Computed values

| crystal | functional | remark | calculated insulator band gap [eV] |
|---|---|---|---|
| interface between a-B<sub>2</sub>O<sub>3</sub> and monolayer WS<sub>2</sub> | dielectric-dependent PBE0 | a learned potential made the glass; this method failed its lab check | 10.383 |
| amorphous Y0.9La0.1O1.5 on Si | dielectric-dependent PBE0 | a learned potential made the glass; this method failed its lab check | 5.562 |
| interface between a-Sc<sub>0.7</sub>Ta<sub>0.3</sub>O<sub>1.8</sub> and GaN | dielectric-dependent PBE0 | a learned potential made the glass | 5.846 |
| interface between a-Y<sub>0.6</sub>B<sub>0.4</sub>O<sub>1.5</sub> and GaN | dielectric-dependent PBE0 | a learned potential made the glass | 6.82 |
| interface between a-AlO<sub>0.6</sub>N<sub>0.6</sub> and monolayer MoTe<sub>2</sub> | dielectric-dependent PBE0 | a learned potential made the glass; this method failed its lab check | 4.696 |
| interface between a-SiTiO<sub>4</sub> and GaN | dielectric-dependent PBE0 | a learned potential made the glass | 6.580 |
| amorphous Ti0.6Ta0.4O1.89N0.21 on GaN | dielectric-dependent PBE0 | a learned potential made the glass | 4.352 |